C24H26N6O4 [P-1] was studied in DFT-HSE06, where its calculated minimum direct band gap equals 4.06 eV and its calculated band gap with SOC equals 4.02 eV.
Y2Ru3Cu [R-3m] was studied in DFT-PBEsol (remark: without LO-TO splitting), where its highest optical phonon frequency at Γ equals 272 1/cm.
The (100) surface of Zn5S3Se2 [Imm2] (5.8 Å film) was studied in DFT-PBEsol, where its conduction band minimum below the vacuum level equals 3.72 eV.
face-centered cubic Pd(100)/cubic ZnAl2O4(110) was studied in r2SCAN+rVV10, where its minimum distance across the interface d_min equals 2.07 Å and its interfacial dipole shift equals -0.14 eV.
Within DFT-PBEsol, hexagonal Hf2SiO [P6_3/mmc] is found to have a lowest Γ-point phonon frequency excluding acoustic modes (imaginary reported as negative) of 60.59 1/cm.
Within r2SCAN+U+rVV10, C7H13FeNO9 [P-1] is found to have a carbon 2p occupation number per atom of 2.2, a centroid of the occupied C 2p PDOS (E_VBM = 0) of -6.27 eV, an oxygen 2p occupation number per atom of 4.9 and a centroid of the occupied O 2p PDOS (E_VBM = 0) of -5.16 eV.
orthorhombic Mg2MnWN4 [Pmn2_1] was studied in DFT-HSE06, where its calculated minimum direct band gap equals 3.99 eV and its density ρ equals 5.51 g cm⁻³.
Interstitial H in ScNbO4 [Pnc2] (in the growth that favours it most) was studied in r2SCAN with HSE06 band edges, where its defect formation enthalpy with the Fermi energy at midgap equals 0.09 eV.
Within DFT-HSE06, Sr2VMoO6 [P4/mmm] is found to have a maximum absolute site-projected moment within Mo spheres of 0.84 μ_B and a maximum absolute site-projected moment within V spheres of 0.82 μ_B.
orthorhombic BaAg2HfSe4 [I222] was studied in r2SCAN+rVV10, where its C11 equals 72.3 GPa, its C12 equals 33.3 GPa, its C13 equals 27.6 GPa, its C22 equals 47.4 GPa, its C23 equals 23.7 GPa and its C33 equals 52.7 GPa.
Within r2SCAN+rVV10, cubic As5Se8 [F-43m] (remark: metallic, and in good metals electrons carry most of the heat) is found to have a B/G of 5.41, a longitudinal speed of sound of 3.10 km/s, a shear-wave speed cs of 1.19 km/s, an average acoustic velocity of 1.35 km/s, a Debye temperature of 136 K and an amorphous limit of the lattice thermal conductivity of 0.35 W/m-K.
Within DFT-r2SCAN, Cs3TbF6 [Fm-3m] (remark: 4f levels left out) is found to have a distance to the convex hull of 38 meV per atom and a density ρ of 4.52 g cm⁻³.
Within DFT-HSE06, tetragonal CsCuPS4 [I4/mcm] is found to have a calculated bandgap of 1.97 eV.
Within r2SCAN+rVV10, triclinic C19H14NP [P-1] is found to have a G of 4.1 GPa, a Young modulus of 11.0 GPa, a Poisson's ratio of 0.33, a density ρ of 1.34 g cm⁻³, a B of 10.7 GPa and a universal anisotropy factor AU of 2.1.
The 155Gd Mössbauer spectrum of cubic CaGd2O4 [Fd-3m] was studied in DFT-r2SCAN, where its Gd Mössbauer isomer shift with respect to a source in SmPd3 equals 0.48 mm/s, its Gd Mössbauer quadrupole coupling constant e²qQ equals -4.78 mm/s, its EFG tensor eigenvalue Vzz for Gd equals -10.9 ×10²¹ V/m² and its Gd-site field-gradient asymmetry parameter equals 0.00.
monoclinic SrVF5 [P2_1/c] was studied in r2SCAN+U shifted to the HSE06 gap, where its long-wavelength refractive index equals 1.53, its ε∞ equals 2.33, its index of refraction at 589 nm equals 1.54, its birefringence in the long-wavelength limit equals 0.026, its optical anisotropy Δn (589 nm) equals 0.028 and its Abbe coefficient equals 55.